crystal  space group  functional  result
Al4BeRh5  P4/mmm, No. 123  r2SCAN  elastic shear modulus 119 GPa; Young's modulus of elasticity 303 GPa
C10H4Cl8N2Zn  P42nm, No. 102  r2SCAN+rVV10  elastic shear modulus 6.4 GPa; Young's modulus of elasticity 16.7 GPa; negative ratio of transverse to axial strain 0.30; ρ 2.09 g/cm^3; hydrostatic bulk modulus 12.9 GPa; universal anisotropic index 3.1